Simulation summary

compound, symmetry, method, result
SrCaIn4O8, F-43m, MACE-MPA-0 (machine-learned potential), lowest Γ-point phonon frequency excluding acoustic modes (imaginary reported as negative) 88.08 cm^-1
trigonal InLiO₂, "P3m1, trigonal", PBEsol, cell volume per atom 11.8 Å3/atom